Calculated properties

tetragonal Cu2BaO2 (I4_1/amd, no. 141), +6.75% shear strain between [001] and [100] by r²SCAN+D3(BJ) => calculated direct band gap 1.538 eV
monoclinic AlZn11Ba (C2/m, no. 12) by DFT (r2SCAN) => plasma frequency 4.99 eV, Fermi velocity v_F (rms) 8.89 ×10⁵ m/s, ρλ 18.9 ×10⁻¹⁶ Ω m², minimum plasma energy ħω_p 4.28 eV, largest intraband plasma frequency 6.12 eV, product of resistivity and electron mean free path along the most favourable axis 13.6 ×10⁻¹⁶ Ω m²
rhombohedral Be2BO3F(0001) surface (R-3c, no. 167), top layer a half layer of F, then Be, from the bulk band edges by DFT (r2SCAN) => surface electron affinity χ 3.40 eV
monoclinic Pd8Si2Bi (C2/m, no. 12) by DFT (r2SCAN) (remark: metallic, and in good metals electrons carry most of the heat) => B/G ratio 3.45, longitudinal elastic wave velocity (v_l) 4.37 km/s, speed of sound (transverse waves) 2.00 km/s, Debye-averaged speed of sound 2.25 km/s, characteristic Debye temperature Θ 268 K, minimum phonon thermal conductivity 0.74 W/(m K)
rhombohedral Mn3TlI8 (R-3m, no. 166) by r²SCAN+U+rVV10 => closest Mn–I contact distance 2.92 Å, closest Tl–I contact distance 3.14 Å
tetragonal In5CoTm (P4/mmm, no. 123) by DFT (r2SCAN) => lightness in the CIE L*a*b* color space 84, redness (a*) -5, yellowness (b*) 2, C* (CIELAB color) 5
orthorhombic LiSr2AlC4N8 (Pbcn, no. 60) by r²SCANh => net magnetic moment μ 0.00 μ_B/atom
Mg3WO6 (R-3), Mg vacancy, in the growth that favours it most by r²SCAN with HSE06 band edges => charge-state +1 formation energy (E_F at the VB maximum) 1.93 eV, charge-state -1 formation energy (E_F at the VB maximum) 4.76 eV, charge-state -2 formation energy (E_F at the VB maximum) 6.79 eV
orthorhombic AgLaBaTe2S (Cmcm, no. 63) by hybrid DFT (HSE06) => calculated bandgap energy 1.63 eV
Sc3Pd4Ga (P4/mmm) by DFT (r2SCAN) => 4p orbital population per Ga atom (occupied states) 2.5, occupied Ga 4p band centre relative to E_F -3.17 eV
tetragonal magnesium fluoride (MgF2) (I4_1/amd, no. 141), at 600 K by DFT (r2SCAN) => a-axis lattice thermal conductivity of a single 100 nm grain 7.2 W/(m K), lattice thermal conductivity along the b axis within a single 100 nm grain 7.2 W/(m K), intragrain lattice thermal conductivity along c for a grain size of 100 nm 3.9 W/(m K)
tetragonal PdHf2 (I4/mcm, no. 140) by DFT (r2SCAN) => shear modulus 13 GPa, Young's modulus (Y) 38 GPa
PdTe2 (C2/m) by r²SCAN+rVV10 => Fermi-level DOS including spin-orbit effects 0.48 per eV per atom
cubic VAg3Te4 (P-43m, no. 215), +2% biaxial strain in the (110) plane by AM05 => cell volume per atom 32.3 Å3/atom
tetragonal AlZn3Ca2Ge4 (P-4m2, no. 115) by DFT (r2SCAN) => closest Zn–Ge contact distance 2.43 Å, closest Al–Ge contact distance 2.59 Å, closest Ca–Zn contact distance 3.26 Å
FeNi4 (I4/m) by DFT (PBEsol) => lowest ω_opt(Γ) (< 0 if imaginary) 203.9 cm⁻¹
rhombohedral ordered Mg0.4Cd0.6S (R3m, no. 160), Ag substituting for Mg (AgMg) (site 1 of 2), 1 in 8 by AM05 (remark: doubtful: it includes the strain energy of another functional's geometry) => substitution energy 3.62 eV
rhombohedral W3Y2Ba6O18 (R-3m, no. 166), holes by HSE06 with spin–orbit coupling => thermoelectric power (TEP) at 600 K with doping of 1e+18 per cubic centimetre 830 μV K⁻¹, thermoelectric power (TEP) at 600 K with doping of 1e+19 per cubic centimetre 631 μV K⁻¹, thermoelectric power (TEP) at 600 K with doping of 1e+20 per cubic centimetre 433 μV K⁻¹, thermoelectric power (TEP) at 600 K with doping of 1e+21 per cubic centimetre 238 μV K⁻¹
trigonal Mg2CaS3 (P-3m1, no. 164), at 600 K by DFT (r2SCAN) => frequency at which the normalised accumulated lattice thermal conductivity reaches 50% 121 cm⁻¹, frequency at which the normalised accumulated lattice thermal conductivity reaches 90% 244 cm⁻¹
orthorhombic magnesium tin nitride (MgSnN2) (Pmc2_1, no. 26) by DFT (r2SCAN) => bulk modulus B 135 GPa
tetragonal Cr5MgS8 (I-4m2, no. 119) by r²SCAN+U and HSE06 => maximum polar-mode LO frequency ω_LO 412 cm⁻¹
monoclinic C12H12N2O2S2 (P2_1/c, no. 14) by r²SCAN+rVV10 => ΔE_hull 327 meV atom⁻¹, cohesion energy 4.76 eV/atom, volumetric mass density 1.58 g/cm^3
rhombohedral ordered Ga0.75Al1.25AsBi (R3m, no. 160) by DFT (r2SCAN) (remark: without LO-TO splitting) => highest-frequency Γ mode without LO–TO splitting 358 cm⁻¹
hexagonal YSH (P6_3/mmc, no. 194), +2% biaxial strain in the (11-20) plane, other dimensions held by PET-OMat-S (machine-learned potential) => total energy per atom referenced to zero strain 8.253 meV atom⁻¹, average in-plane stress (tensile positive) 3.901 GPa
Th2CN (P4/mmm) by Eliashberg theory (on r²SCAN's linear response, with PBEsol's spin-orbit correction) => linear specific heat coefficient γ_el (r2SCAN, incl. any SOC correction) 6.41 mJ/(mol K²), T_c (anisotropic Eliashberg, r2SCAN, any SOC correction included) 7.0 K, λ 0.73, isotropic Eliashberg T_c 8.6 K, spread of the SC gap Δ(k) over the FS (r2SCAN, incl. any SOC correction) 48 %, r2SCAN London penetration depth λ_L in the clean limit, including any SOC correction 57 nm
orthorhombic FeBrCl (Cmc2_1, no. 36) by r²SCAN+U+rVV10 => maximum magnetic moment on an individual atom 3.61 μ_B, J_s 0.00 T, lowest energy among non-FM spin configurations, referenced to FM -1 meV per magnetic atom
rhombohedral InSr2Li3O4 (R3m, no. 160) by hybrid DFT (HSE06) => calculated bandgap energy 1.64 eV
Y5SbSe4 (Immm) by r²SCAN+rVV10 => Fermi-level DOS including spin-orbit effects 0.47 per eV per atom
cubic krypton (Kr) (Fm-3m, no. 225) by TASK => CBM effective mass 0.53 mₑ; vs experiment: Kr (solid, Fm-3m): electron mass 0.5 m_e (from Wannier series of methyl iodide impurity, impurity absorption spectra)
cubic RuFe4Mo (F-43m, no. 216) by DFT (r2SCAN) => average Bader volume of Mo 14.8 Å^3, average Bader volume of Fe 11.0 Å^3, average Bader volume of Ru 16.8 Å^3
BeZnSi2As4 (I-4) by DFT (r2SCAN) => ΔE_f -0.28 eV/atom
orthorhombic C8H20N2O2Sn (Aea2, no. 41), Mössbauer hyperfine parameters of 119Sn by r²SCAN+rVV10 => isomer shift at Sn nuclei (CaSnO3 or SnO2 standard) 2.64 mm/s, tin quadrupole splitting Δ 2.41 mm/s, EFG tensor eigenvalue V_zz for Sn -27.9 ×10²¹ V/m², EFG asymmetry parameter η at the Sn site 0.51